According to r2SCAN, the 119Sn Mössbauer spectrum of Mg3Ga3Sn (P63/m) has an isomer shift (IS) at the Sn site relative to CaSnO3 or SnO2 of 2.22 mm/s, a Sn quadrupole splitting of 0.73 mm/s, a zz component of the Sn electric-field-gradient tensor in its principal axis system of -8.78 ×10²¹ V/m² and an EFG asymmetry parameter η at the Sn site of 0.00.
According to r2SCAN, the 119Sn Mössbauer spectrum of Ca3Zn4Sn2 (C2/m) has an isomer shift (IS) at the Sn site relative to CaSnO3 or SnO2 of 1.82 mm/s, a Sn quadrupole splitting of -0.34 mm/s, a zz component of the Sn electric-field-gradient tensor in its principal axis system of 4.03 ×10²¹ V/m² and an EFG asymmetry parameter η at the Sn site of 0.25.
According to r2SCAN, the 119Sn Mössbauer spectrum of RaSnTeO6 (P312) has an isomer shift (IS) at the Sn site relative to CaSnO3 or SnO2 of 0.16 mm/s, a Sn quadrupole splitting of -0.40 mm/s, a zz component of the Sn electric-field-gradient tensor in its principal axis system of 4.87 ×10²¹ V/m² and an EFG asymmetry parameter η at the Sn site of 0.00.
According to r2SCAN, the 119Sn Mössbauer spectrum of NbIrSn (F-43m) has an isomer shift (IS) at the Sn site relative to CaSnO3 or SnO2 of 1.36 mm/s and a Sn quadrupole splitting of 0.00 mm/s.
At the r2SCAN+rVV10 level, the 119Sn Mössbauer spectrum of Sr3SnS4 (I4/mmm) shows an isomer shift (IS) at the Sn site relative to CaSnO3 or SnO2 of 3.91 mm/s, a Sn quadrupole splitting of -0.16 mm/s, a zz component of the Sn electric-field-gradient tensor in its principal axis system of 1.95 ×10²¹ V/m² and an EFG asymmetry parameter η at the Sn site of 0.00.
According to r2SCAN, the 119Sn Mössbauer spectrum of Pd4SnSi3 (Pm) has an isomer shift (IS) at the Sn site relative to CaSnO3 or SnO2 of 1.87 mm/s, a Sn quadrupole splitting of 0.76 mm/s, a zz component of the Sn electric-field-gradient tensor in its principal axis system of -9.10 ×10²¹ V/m² and an EFG asymmetry parameter η at the Sn site of 0.12.
According to r2SCAN, the 119Sn Mössbauer spectrum of HfNiRhSn (F-43m) has an isomer shift (IS) at the Sn site relative to CaSnO3 or SnO2 of 1.22 mm/s and a Sn quadrupole splitting of 0.00 mm/s.